Simulation summary

Q: What does RPA, on RPBE's structures give for the (111) surface of FeCo3B4 (Pm) (sites: 1)?
A: The adsorption energy of H in the RPA is -0.32 eV, the adsorption energy of CO in the RPA is -0.99 eV and the adsorption energy of H less that of CO in the RPA is 0.67 eV.